Calculated properties

Calculations on CoCsHO₁₀P₃ in C2 with r2SCAN+U shifted to the HSE06 gap yield an index of refraction at 589 nm almost perpendicular to the ab-plane of 1.62, a RI at 589 nm (along b) of 1.71 and an index of refraction at 589 nm along a principal axis tilted 8° from a of 1.75.
Calculations on the (101) surface plane of Ru₂Si₂Y in I4/mmm (top layer Si, then Ru) with r²SCAN yield a vacuum work function of 4.8 eV.